Computed values

HfTi3Si2 (Fmm2) was studied in r2SCAN-L (remark: doubtful: it includes the strain energy of another functional's geometry), where its heat of formation equals -0.64 eV per atom. BaLaTe₂ (barium lanthanum telluride) (R3̄m, no. 166) was studied in MS2 (remark: doubtful: it includes the strain energy of another functional's geometry), where its heat of formation equals -1.75 eV per atom. BaAuGe₃ (barium gold germanide) (I4mm, no. 107) was studied in LDA, where its heat of formation equals -0.56 eV per atom. Within r2SCAN, CoAsS (Pca2₁, no. 29) is found to have a heat of formation of -0.48 eV per atom. InSnSe₃ (indium tin selenide) (P1̄, no. 2) was studied in r2SCAN+rVV10, where its heat of formation equals -0.50 eV per atom. Within PET-OMAD-S (machine-learned potential), the Sr-Au-Ga compound SrAu₃Ga₂ (P6/mmm, no. 191) is found to have a heat of formation of -0.48 eV per atom. Within r2SCAN, Rb2EuNb2O7 (I4/mmm) is found to have a heat of formation of -2.86 eV per atom. LiHfIrGe (lithium hafnium iridium germanide) (F4̄3m, no. 216) was studied in PBEsol, where its heat of formation equals -0.75 eV per atom. Within r2SCAN-L, Sc₃Ag₃VS₈ (scandium silver vanadium sulfide) (R3̄m, no. 166) (remark: doubtful: it includes the strain energy of another functional's geometry) is found to have a heat of formation of -1.25 eV per atom. TiZr₅C₃ (titanium zirconium carbide) (R3, no. 146) was studied in PBEsol, where its heat of formation equals -0.63 eV per atom. the Ba-Zn-Ag-Ga compound BaZn₂AgGa (I4mm, no. 107) was studied in PBEsol, where its heat of formation equals -0.25 eV per atom. Within r2SCAN, La₂YScO₆ (lanthanum yttrium scandium oxide) (P2₁/c, no. 14) is found to have a heat of formation of -3.78 eV per atom. Within HSE06, HfTiPd6 (P4/mmm) (remark: doubtful: it includes the strain energy of another functional's geometry) is found to have a heat of formation of -0.90 eV per atom. Within r2SCAN+rVV10, ReI3 (P21/m) is found to have a heat of formation of -0.07 eV per atom. Experiment gives ReI3 (phase not stated) a formation enthalpy of -10 kJ/mol (single crystal, 298 K). RuB₄ (ruthenium boride) (Pmmn, no. 59) was studied in r2SCAN, where its heat of formation equals -0.09 eV per atom. PbPtSe₃ (lead platinum selenide) (Cmcm, no. 63) was studied in r2SCAN+rVV10, where its heat of formation equals -0.41 eV per atom. ScPdSi₂ (scandium palladium silicide) (Cmcm, no. 63) was studied in r2SCAN, where its heat of formation equals -0.73 eV per atom. Rb₂RuClBr₅ (I4mm, no. 107) was studied in r2SCAN, where its heat of formation equals -1.33 eV per atom. Ca2Hf3O8 (C2/m) was studied in SevenNet-l3i5 (machine-learned potential), where its heat of formation equals -3.41 eV per atom. Within r2SCAN, La₁₂CuMg₅Pt₅TaO₃₆ (P1̄, no. 2) is found to have a heat of formation of -2.82 eV per atom. GeAs3 (R-3m) was studied in r2SCAN+rVV10, where its heat of formation equals 0.03 eV per atom. monoclinic NaNiO₂ was studied in r2SCAN, where its heat of formation equals -1.40 eV per atom. Ge₆H₁₈F₂N₂Pd (C2/m, no. 12) was studied in mBEEF (remark: doubtful: it includes the strain energy of another functional's geometry), where its heat of formation equals -0.17 eV per atom. Within r2SCAN+rVV10, BaAl₄Te₇ (barium aluminum telluride) (Pc, no. 7) is found to have a heat of formation of -0.81 eV per atom. Within r2SCAN+rVV10, RbLaZnBr6 (P-31c) is found to have a heat of formation of -1.72 eV per atom. AlIn₃PAsSb₂ (Cm, no. 8) was studied in MACE-MPA-0 (machine-learned potential), where its heat of formation equals -0.20 eV per atom. alpha-MnSO₄ was studied in r2SCAN+U, where its heat of formation equals -1.85 eV per atom. When it is measured, the formation enthalpy is -254.6 kcal/mol (298 K, evaluated from literature data). Co₂Al₂SiGe (P4mm, no. 99) (periodic 1/1 multilayer) was studied in SOGGA11 (remark: doubtful), where its heat of formation equals -0.45 eV per atom. Within LAK, the Mg-Zr-Cu compound Mg₂ZrCu (P4/mmm, no. 123) (remark: doubtful: it includes the strain energy of another functional's geometry) is found to have a heat of formation of 0.02 eV per atom. TiTaCo3Ni (R3m) was studied in PBEsol, where its heat of formation equals -0.30 eV per atom. CdZn4Se3Te2 (R3m) was studied in r2SCAN+rVV10, where its heat of formation equals -0.64 eV per atom. Within r2SCAN, Y₂Rh₃CuSi₄ (yttrium rhodium copper silicide) (P4̄m2, no. 115) is found to have a heat of formation of -0.95 eV per atom.